Computed values

Formula, Space group, System, Method, Result
Pd8GeSb2, C2/m, -, r2SCAN, electron occupation of the 4d subshell per palladium atom 9.4; centroid of the occupied Pd 4d PDOS (EF = 0) -3.01 eV; electron occupation of the 4s subshell per germanium atom 1.4; centroid of the occupied Ge 4s PDOS (EF = 0) -9.56 eV; electron occupation of the 4p subshell per germanium atom 2.7; centroid of the occupied Ge 4p PDOS (EF = 0) -4.14 eV
La2MgIr2, C2/c, -, r2SCAN, average La Bader charge 1.33 e; average Mg Bader charge 1.37 e; average Ir Bader charge -2.01 e
Fe7Mn, I4/mmm, -, r2SCAN, largest atom-resolved magnetic moment 3.46 μB; spontaneous magnetization 2.67 T; absolute DOS spin polarization at EF 61 %; FM stabilisation energy against the most favourable competing order 19 meV per magnetic atom
YAsO3, P2_1/m, -, r2SCAN, enthalpy of formation -2.57 eV atom⁻¹
Co9WTa2, P4/mmm, -, r2SCAN, electron occupation of the 5d subshell per tantalum atom 4.1; centroid of the occupied Ta 5d PDOS (EF = 0) -3.35 eV; electron occupation of the 5d subshell per tungsten atom 5.0; centroid of the occupied W 5d PDOS (EF = 0) -3.75 eV; electron occupation of the 3d subshell per cobalt atom 7.9; centroid of the occupied Co 3d PDOS (EF = 0) -2.00 eV
Mo2Y3N6, I4/mmm, -, r2SCAN, principal EFG component Vzz at the Mo site 17.0 ×10²¹ V/m²; Mo-site field-gradient asymmetry parameter 0.00; modulus of the molybdenum nuclear quadrupole coupling e²Qq/h 9.06 MHz; position of the highest-frequency peak in the molybdenum NQR spectrum 2.72 MHz
Co2Na4Rb2O5, P4_2/mnm, -, r2SCAN+U and HSE06, maximum polar-mode LO frequency ωLO 716 cm⁻¹
InIr2Y6, Immm, -, r2SCAN, Y 4d PDOS at EF (states/eV/Y atom) 0.76; Ir 5d PDOS at EF (states/eV/Ir atom) 0.17; In 5s PDOS at EF (states/eV/In atom) 0.024; In 5p PDOS at EF (states/eV/In atom) 0.29
SnI2O6F2, P2_1, -, r2SCAN+rVV10 and r2SCAN, electron Fröhlich coupling constant 3.56; e⁻ polaron binding energy 190 meV; αh 7.51; average LO phonon energy 52 meV
Pb2Cs2I5Br, Amm2, -, PBEsol, hole effective mass mh* harmonically averaged over directions 0.200 m₀; largest normal-mode wavenumber at the simulation cell's Brillouin-zone center 125.3 cm⁻¹
Pt3TeSSe4, P3m1, "chlorine replacing selenium (site 4 of 4), 1 in 16", r2SCAN+D3(BJ), ΔE_sub 0.42 eV
Ta12O33P, C2, -, r2SCAN, enthalpy of formation -3.00 eV atom⁻¹
V2LuLaO8, I-4m2, -, PBEsol, modulus of rigidity (Hill average) 43.28 GPa; E_VRH 116.8 GPa; largest normal-mode wavenumber at the simulation cell's Brillouin-zone center 898.2 cm⁻¹; LaVO4–LuVO4 mixing energy (I41/amd endmembers as reference) 25.80 meV per atom; Voigt-Reuss-Hill Poisson ratio ν_VRH 0.349; longitudinal sound velocity vl (polycrystalline) 5.846 km/s
C14H12MnN2O6, P21/c, -, r2SCAN+rVV10, elastic stiffness constant C46 6.9 GPa
CoFrS2, Immm, -, r2SCAN+rVV10, plasma energy 1.28 eV; root mean square (RMS) electron velocity on the Fermi surface 2.69 ×10⁵ m/s; ρ0 × λ 81.5 ×10⁻¹⁶ Ω m²; lowest Drude plasma frequency 0.13 eV; largest principal value of ωp 2.20 eV; resistivity–mean free path product along the best axis 27.7 ×10⁻¹⁶ Ω m²
(001) Zr5Si2Bi surface, I4/mcm, -, r2SCAN, surface formation energy 1.31 J m-2